Simulation summary

crystal & symmetry & case & functional & migration barrier by its own sites alone [eV] \\
\hline
half-Heusler HfPdSn & F-43m & Hf migration by the vacancy mechanism, path: the easiest & r2SCAN on a learned potential's paths & 2.61 \\